First-principles data

We ran LDA on Mg2ZnAl2 in No. 10 (remark: doubtful) and found that its D(E) averaged from about 0.2 eV below to about 0.2 eV above E_F is 0.386 states/eV per atom. When Zn4Pt2InAl in P-6m2 is calculated with r2SCAN+SOC, the D(E) averaged from about 0.2 eV below to about 0.2 eV above E_F is 0.233 states/eV per atom. When the (0 0 1) TaCo2B4 surface in No. 71 (6.2 Å thick layer) is calculated with PBEsol, the D(E) averaged from about 0.2 eV below to about 0.2 eV above E_F is 0.669 states/eV per atom. When HfAsSb in P4/nmm is calculated with HSE06, the D(E) averaged from about 0.2 eV below to about 0.2 eV above E_F is 0.197 states/eV per atom. We ran PBEsol on TiWCu2Ge4 in No. 99 and found that its D(E) averaged from about 0.2 eV below to about 0.2 eV above E_F is 0.324 states/eV per atom, its Voigt–Reuss–Hill shear modulus is 76.82 GPa, its Hill-averaged Young's modulus is 197.4 GPa, its C11 is 229.1 GPa, its C12 is 136.2 GPa and its C13 is 104.8 GPa. We ran optB86b-vdW on RaPdI6 in R-3m and found that its D(E) averaged from about 0.2 eV below to about 0.2 eV above E_F is 0.329 states/eV per atom. We ran r2SCAN on A15 Ti3Ir (+2.25% axial strain along [110] at fixed cross-section) (remark: doubtful: the cells may differ in a second way, such as a distortion that only some of them made, so their differences needn't come from the stated change) and found that its D(E) averaged from about 0.2 eV below to about 0.2 eV above E_F is 1.228 states/eV per atom. When fcc neptunium dihydride ((001)-plane biaxial strain: +1.6%) is calculated with TASK (remark: not the ground state), the D(E) averaged from about 0.2 eV below to about 0.2 eV above E_F is 1.167 states/eV per atom, the ⟨v_F⟩ is 1.685 10⁵ m/s, the spin polarisation near the Fermi level is 80.00 % and the maximum atom-resolved spin moment is 4.061 μB. When Mn2IrCo2PdGa2 in No. 115 (at 2 gigapascals) is calculated with LDA, the D(E) averaged from about 0.2 eV below to about 0.2 eV above E_F is 0.462 states/eV per atom, the spin polarisation near the Fermi level is 39.78 % and the maximum atom-resolved spin moment is 3.119 μB. When V2B in I4/mcm is calculated with WC, the D(E) averaged from about 0.2 eV below to about 0.2 eV above E_F is 0.625 states/eV per atom. When Ni2AgSn in No. 40 is calculated with r2SCAN, the D(E) averaged from about 0.2 eV below to about 0.2 eV above E_F is 0.608 states/eV per atom. When the (1 1 0) CaLaS2 surface in No. 123 (14.3 Å thick layer) is calculated with r2SCAN, the D(E) averaged from about 0.2 eV below to about 0.2 eV above E_F is 0.353 states/eV per atom. We ran LDA on the (0 0 1) BaAsF surface in No. 63 (8.7 Å thick layer) (remark: doubtful) and found that its D(E) averaged from about 0.2 eV below to about 0.2 eV above E_F is 0.295 states/eV per atom. We ran HSE06 on Ge2SiC in No. 115 (at 6 gigapascals) and found that its D(E) averaged from about 0.2 eV below to about 0.2 eV above E_F is 0.014 states/eV per atom. When Hf3Al2B4 in No. 155 (-1.6% strain applied along the [1-100] axis) is calculated with PBEsol, the D(E) averaged from about 0.2 eV below to about 0.2 eV above E_F is 0.126 states/eV per atom, the strain-induced change in total energy is 2.822 meV atom⁻¹ and the σ (uniaxial, tension positive) is -4.682 GPa. When Np3Tl in No. 221 is calculated with r2SCAN, the D(E) averaged from about 0.2 eV below to about 0.2 eV above E_F is 1.955 states/eV per atom, the ⟨v_F⟩ is 1.309 10⁵ m/s, the spin polarisation near the Fermi level is 75.46 % and the maximum atom-resolved spin moment is 4.254 μB.